DFT results

When inverse spinel magnesium ferrite in No. 74 is calculated with vdW-DF-cx, the E_f is -1.80 eV per atom. As measured, MgFe2O4 (Fd-3m) has a formation enthalpy of -349.9 kcal/mol (298 K).

When V2W4Mo3 in P-3m1 is calculated with r2SCAN, the E_f is -0.08 eV per atom.

When Ni₉AlB₈ (nickel aluminum boride) in No. 63 is calculated with r2SCAN, the E_f is -0.28 eV per atom.

When Zr2Pd4HgAu in Cmmm is calculated with AM05 (remark: doubtful: it includes the strain energy of another functional's geometry), the E_f is -0.67 eV per atom.